Computed values

Within G0W0+BSE, KAgNaIrH6 (F-43m) is found to have a lowest bright exciton energy of 4.377 eV and a n_BSE(589 nm) of 2.179. V_{S} in cubic zinc indium sulfide (Fd-3m) (growth conditions giving the lowest defect formation energy) was studied in r2SCAN with HSE06 band edges (remark: further charges may be stable), where its formation energy (EF = Eg/2) equals 0.58 eV. C10H2Cl4F3NO2 (P-1) was studied in r2SCAN+rVV10, where its electric field gradient (EFG) Vzz at nitrogen nuclei equals -7.55 ×10²¹ V/m², its asymmetry parameter η of the N EFG tensor equals 0.26, its magnitude of CQ(N) equals 3.73 MHz and its highest NQR transition frequency for N equals 3.04 MHz. alpha-ZrNI (Pmmn) was studied in r2SCAN+rVV10 shifted to the HSE06 gap, where its index of refraction along a at a wavelength of 589 nm equals 2.82, its RI at 589 nm (along b) equals 2.57 and its nc(589 nm) equals 2.44. A neutral Si vacancy in Li4Sr3Si2N6 (C2/m) (45-atom cell) was studied in r2SCAN (remark: doubtful: the moment doesn't fit the electron count, so bands are partly filled on this k-mesh), where its net spin magnetization integrated over the cell equals 3.696 μB and its maximum spin magnetic moment on a single atom equals 0.744 μB. Within r2SCAN, AgZr4S8 (R-3m) is found to have a calculated band gap Eg of 0.00 eV. Sr2PtZn (Amm2) was studied in r2SCAN, where its unscreened Drude plasma frequency ħω_p equals 3.77 eV, its lowest of the three principal unscreened plasma energies equals 2.99 eV, its lowest-energy plasmon equals 6.76 eV, its plasmonic quality factor −ε1/ε2 at 633 nm equals 0.22, its solar absorptivity of the opaque material equals 44 % and its light transmittance τv of a 10 nm layer equals 40 %. V_{Zn} in ordered Cd0.8Zn0.2S (R3m) was studied in HSE06 (remark: further charges may be stable), where its (+2/0) charge transition level above the VBM equals 0.78 eV, its (+2/0) charge transition level below the CBM equals 1.42 eV, its (0/-2) charge transition level above the VBM equals 1.14 eV and its (0/-2) charge transition level below the CBM equals 1.06 eV.